Computed values

According to r2SCAN meta-GGA, Rh₆Ge₂B (P6̄2m, #189) has a magnetic moment per formula unit of 0.00 μB.

According to r2SCAN meta-GGA, B2 ScIr (Pm3̄m, #221) has a magnetic moment per formula unit of 0.00 μB.

At the r2SCAN meta-GGA level, KNaNpO₃ (P1̄, #2) (remark: the magnetic order is undecided) shows a total magnetic moment of 3.0 μB/formula unit.

According to r2SCAN-L, Sc3Ag3VS8 (R-3m) (remark: another spin order may be lower) has a magnetic moment of 1.02 μB/formula unit.

According to r2SCAN+rVV10, HfP₂S₆ (Fdd2, #43) has a total magnetic moment per formula unit of 0.00 μB.

According to r2SCAN+rVV10, Ca₂Ag₄Sn₃GeCl₁₆ (P1, #1) has a net magnetic moment of 0.00 μB per formula unit.

At the r2SCAN+rVV10 level, KNi₂O₄ (P2₁/m, #11) (remark: the magnetic order is undecided) shows a total magnetic moment of 1.00 μB per formula unit.

At the DFT (PBEsol) level, NdNiAl (P-62m) (remark: 4f moments left out) shows a net moment of 0.00 μB/formula unit.

According to DFT (PBEsol), Hf₂TiNbO₈ (Cm, #8) has a net moment of 0.48 μB/formula unit.

At the DFT (PBE) level, Ba₂Be₃O₄Te (P6₃/mmc, #194) shows a net moment per formula unit of 0.00 μB.

According to r2SCAN meta-GGA, CeLu (R-3m) (remark: the magnetic order is undecided) has a net magnetic moment of 0.00 μB/formula unit.

At the r2SCAN meta-GGA level, MgCrSi2 (P4/mmm) shows a magnetic moment of 0.00 μB per formula unit.

According to r2SCAN meta-GGA, Mg3B2N4 (Immm) has a magnetic moment of 0.00 μB/formula unit.

According to r2SCAN meta-GGA, MgCdSeS (P3m1, #156) has a net magnetic moment of 0.00 μB per formula unit.

At the DFT (PBEsol) level, hexagonal barium aluminum silicate (P3̄c1, #165) shows a net magnetic moment of 0.00 μB/formula unit.

According to DFT (PBEsol), NbAlCo4 (F-43m) has a total magnetic moment per formula unit of 0.45 μB.